Simulation summary

Within a thermal average over PBEsol's bands (fitted to HSE06's, with spin-orbit coupling), Mg2CdSe3 (space group Cmc21) (carriers: holes) is found to have a hole transport effective mass m*σ from HSE06 bands of 1.356 m_0.